crystal  space group  theory  Sommerfeld coefficient γ in r2SCAN [mJ/(mol K²)]
Hf₄GaC₂  P6₃/mmc, no. 194  r2SCAN with the coupling to phonons  6.42